Calculated properties

hexagonal Nb₂Ni₃Ge [P6₃/mmc, No. 194]
functional: r2SCAN
mean atoms-in-molecules (AIM) charge on Nb: 0.98 e
mean atoms-in-molecules (AIM) charge on Ni: -0.51 e
mean atoms-in-molecules (AIM) charge on Ge: -0.44 e

trigonal NaZnInCl₆ [P3̄1c, No. 163]
functional: r2SCAN+rVV10
mean atoms-in-molecules (AIM) charge on Na: 0.89 e
mean atoms-in-molecules (AIM) charge on Zn: 1.24 e
mean atoms-in-molecules (AIM) charge on In: 1.76 e
mean atoms-in-molecules (AIM) charge on Cl: -0.65 e

triclinic CuSO₄·H₂O [P1̄, No. 2]
functional: r2SCAN+U
mean atoms-in-molecules (AIM) charge on Cu: 1.37 e
mean atoms-in-molecules (AIM) charge on H: 0.65 e
mean atoms-in-molecules (AIM) charge on S: 4.09 e
mean atoms-in-molecules (AIM) charge on O: -1.35 e

trigonal BiPdSbO₆ [P312, No. 149]
functional: r2SCAN
mean atoms-in-molecules (AIM) charge on Bi: 2.13 e
mean atoms-in-molecules (AIM) charge on Pd: 1.53 e
mean atoms-in-molecules (AIM) charge on Sb: 3.02 e
mean atoms-in-molecules (AIM) charge on O: -1.11 e

tetragonal LaGdOs₂P₂O₂ [P4mm, No. 99]
functional: r2SCAN
mean atoms-in-molecules (AIM) charge on La: 2.01 e
mean atoms-in-molecules (AIM) charge on Gd: 2.05 e
mean atoms-in-molecules (AIM) charge on Os: -0.25 e
mean atoms-in-molecules (AIM) charge on P: -0.43 e
mean atoms-in-molecules (AIM) charge on O: -1.36 e

orthorhombic Y₂ZrSe₅ [Pnma, No. 62]
functional: r2SCAN
mean atoms-in-molecules (AIM) charge on Y: 1.97 e
mean atoms-in-molecules (AIM) charge on Zr: 2.03 e
mean atoms-in-molecules (AIM) charge on Se: -1.19 e

orthorhombic Y₂Ga₃ [Cmcm, No. 63]
functional: r2SCAN
mean atoms-in-molecules (AIM) charge on Y: 1.61 e
mean atoms-in-molecules (AIM) charge on Ga: -1.07 e

tetragonal Ru₂VGe [P4/mmm, No. 123]
functional: r2SCAN
mean atoms-in-molecules (AIM) charge on Ru: -0.71 e
mean atoms-in-molecules (AIM) charge on V: 1.18 e
mean atoms-in-molecules (AIM) charge on Ge: 0.24 e

cubic La₃Rh₄Sn₁₃ [Pm3̄n, No. 223]
functional: r2SCAN
mean atoms-in-molecules (AIM) charge on La: 1.46 e
mean atoms-in-molecules (AIM) charge on Rh: -1.01 e
mean atoms-in-molecules (AIM) charge on Sn: -0.03 e

TaRh4Pt7 [P-1]
functional: r2SCAN
mean atoms-in-molecules (AIM) charge on Ta: 1.83 e
mean atoms-in-molecules (AIM) charge on Rh: 0.12 e
mean atoms-in-molecules (AIM) charge on Pt: -0.33 e

triclinic CuTi₅S₁₀ [P1̄, No. 2]
functional: r2SCAN
mean atoms-in-molecules (AIM) charge on Cu: 0.69 e
mean atoms-in-molecules (AIM) charge on Ti: 1.82 e
mean atoms-in-molecules (AIM) charge on S: -0.98 e

triclinic GeVSe₃ [P1̄, No. 2]
functional: r2SCAN+rVV10
mean atoms-in-molecules (AIM) charge on Ge: 0.75 e
mean atoms-in-molecules (AIM) charge on V: 1.41 e
mean atoms-in-molecules (AIM) charge on Se: -0.72 e